DFT results

1. BaLaRh2Sb2 (P-3m1): r2SCAN+rVV10 shortest Rh–Sb bond length 2.60 Å, shortest La–Rh bond length 3.29 Å, shortest Ba–Sb bond length 3.55 Å
2. Sr3Zn3Ga8 (Immm): DFT (r2SCAN) nearest-neighbour Ga–Ga distance 2.63 Å, shortest Zn–Ga bond length 2.65 Å, shortest Sr–Ga bond length 3.17 Å
3. RbCeRhS3 (P21/m): r2SCAN+rVV10 shortest Rh–S bond length 2.34 Å, shortest Ce–S bond length 2.72 Å, shortest Rb–S bond length 3.34 Å
4. La3Ir2Si4 (C2/m): DFT (r2SCAN) shortest Ir–Si bond length 2.37 Å, shortest La–Si bond length 3.04 Å